1. Be13SnTe14 (P3m1), (11-21) surface: r2SCAN+rVV10 surface energy per unit area 0.6 J m-2
2. Ag2AsS3 (Imm2), (010) surface, 5.7 Å film: PBEsol surface energy per unit area 0.3 J m-2
3. rhombohedral SnGe$_{4}$S$_{2}$Te$_{3}$ (R3m, rhombohedral), (11$\bar{2}$0) facet, thickness t = 4.1 Å: HSE06 (remark: doubtful: it includes the strain energy of another functional's geometry) surface energy per unit area 0.1 J m-2
4. B2 ZnMn (Pm$\bar{3}$m, cubic), (211) facet: r2SCAN surface energy per unit area 1.5 J m-2
5. triclinic C$_{30}$H$_{28}$Co$_{2}$N$_{6}$O$_{10}$ (P$\bar{1}$, triclinic), (100) facet, terminated by H (out of CH$_{2}$) over HO (out of C$_{2}$H$_{3}$O), O, H (out of CoHO), CoO (out of CoHO), CH, H, CHNO, CN, CH, C$_{2}$H$_{2}$ (out of C$_{2}$H$_{3}$O), C, C, CHNO, CH$_{2}$, CH (out of CH$_{2}$) and 2 C: r2SCAN+rVV10 surface energy per unit area 0.3 J m-2
6. monoclinic Mn$_{3}$Zn$_{3}$O$_{8}$ (C2/m, monoclinic), (20$\bar{1}$) facet, terminated by half a layer of Zn over Zn and O: r2SCAN surface energy per unit area 1.3 J m-2
7. TaRh (P4/mmm), (101) surface, 18.2 Å film: HSE06 (remark: doubtful: it includes the strain energy of another functional's geometry) surface energy per unit area 2.4 J m-2
8. Rb3Sc(BO3)2 (Fd-3m), (111) surface: r2SCAN (remark: may be polar) surface energy per unit area 0.6 J m-2
9. orthorhombic Mn$_{2}$CaO$_{4}$ (Pbcm, orthorhombic), (100) facet, terminated by Ca over O and Mn$_{2}$O$_{3}$: r2SCAN+U surface energy per unit area 0.9 J m-2
10. monoclinic CuMgSe$_{2}$O$_{8}$ (P2$_{1}$/c, monoclinic), (10$\bar{2}$) facet, terminated by O over half a layer of Cu and O: r2SCAN surface energy per unit area 0.5 J m-2
11. Ba5Nb2O10 (Cmc21), (010) surface, ending in half a plane of Ba over half a plane of Ba and O: r2SCAN surface energy per unit area 0.8 J m-2
12. monoclinic Fe$_{2}$O$_{5}$Te (P2$_{1}$/c, monoclinic), (110) facet: r2SCAN+U surface energy per unit area 0.8 J m-2